{"formula": "orthorhombic Ge2S4F", "sg": "C222_1", "xc": "r2SCAN+rVV10", "unit cell volume [Å³]": 2540, "number of atoms in the cell": 112, "volume per atom [Å³]": 22.68}
{"formula": "rhombohedral BaSrZr2O6", "sg": "R3", "xc": "r2SCAN+D3(BJ)", "volume of the unit cell (hexagonal axes, 30 atoms) [Å³]": 464.0, "volume per atom [Å³]": 15.47}
{"formula": "TiCo3", "sg": "I4/mmm", "xc": "PBEsol", "conventional cell volume (8 atoms) [Å³]": 90.95}
{"formula": "tetragonal Ca3Re5O20", "sg": "I-4", "xc": "r²SCAN", "volume of the conventional unit cell (Z = 4) [Å³]": 1618, "volume per atom [Å³]": 14.45}
{"formula": "CsTl3Sn4TeS5", "sg": "P21", "xc": "r2SCAN+rVV10", "unit cell volume [Å³]": 861.6, "number of formula units Z": 2}
{"formula": "tetragonal AlAsO4", "sg": "I4_1/amd", "xc": "r²SCAN", "unit cell volume (Z = 4) [Å³]": 235.4, "volume per atom [Å³]": 9.807}
{"formula": "Na2SrP4O12", "sg": "P4/nbm", "xc": "r²SCAN", "volume of the unit cell (Z = 2) [Å³]": 484.1}
{"formula": "tetragonal Pt2NiSn", "sg": "P4/mmm", "xc": "PBEsol", "unit cell volume (4 atoms) [Å³]": 59.82}
{"formula": "orthorhombic MgSn2O5", "sg": "Cmcm", "xc": "LAK", "conventional cell volume (Z = 4) [Å³]": 418.4}
{"formula": "CsLiTlAsO4", "sg": "Cmc21", "xc": "r2SCAN+rVV10", "volume of the conventional unit cell [Å³]": 555.5, "number of atoms in the cell": 32}
{"formula": "tetragonal TaAgZn2", "sg": "P4mm", "xc": "HSE06", "unit-cell volume [Å³]": 63.87, "number of formula units Z": 1}
{"formula": "orthorhombic InGaS3", "sg": "Cmc2_1", "xc": "PET-OMat-S+D3(BJ) (machine-learned potential)", "cell volume V [Å³]": 443.7, "number of formula units Z": 4}
{"formula": "orthorhombic BiVO4", "sg": "Cmmm", "xc": "revPBE", "volume of the conventional unit cell [Å³]": 159.9, "number of formula units Z": 2}
{"formula": "Mo3W5", "sg": "Im-3m", "xc": "r²SCAN", "volume of the unit cell [Å³]": 253.0, "number of formula units Z": 2}
{"formula": "trigonal ordered MoS0.5Se1.5", "sg": "P3m1", "xc": "LDA", "unit cell volume (12 atoms) [Å³]": 227.3}
{"formula": "Li2BaSrP2", "sg": "Pnnm", "xc": "HSE06", "conventional cell volume [Å³]": 285.4, "number of atoms in the cell": 12, "volume per atom [Å³]": 23.78}